Simulation summary

BeSiAsP (Cc, No. 9) was studied in r²SCAN, where its RI for light linearly polarised in the direction θ = 56° (from z), φ = 0° (from x) equals 3.011, its n (E ∥ b) equals 3.028 and its n (E ∥ c) equals 3.058.